Calculated properties

Q: What does DFT-HSE06 give for Li5MoO5 [C2/m]?
A: The theoretical min. direct gap is 1.67 eV.